DFT results

We ran r2SCAN+rVV10 on KErTe2 (R-3m) and found that its field gradient Vzz (K) is -0.94 ×10²¹ V/m², its field gradient's asymmetry (K) is 0.00, its quadrupole coupling size (K) is 1.37 MHz, its highest NQR line (K) is 0.685 MHz, its field gradient Vzz (Te) is -0.59 ×10²¹ V/m² and its field gradient's asymmetry (Te) is 0.00.
When Sb2Te2Se (R3m) is calculated with r2SCAN + SOC, the valence spin splitting is 39 meV, the valence spin splitting coefficient α is 1.4 eV Å, the conduction spin splitting is 110 meV and the conduction spin splitting coefficient α is 3.0 eV Å.
We ran HSE06 on Ti4Nb2Mo (P-1) (remark: doubtful: it includes the strain energy of another functional's geometry) and found that its formation energy is 0.02 eV per atom.
When Pd4NiAuIn6 (I4/mmm) is calculated with SevenNet-0 (machine-learned potential), the volume is 18.2 Å³ per atom.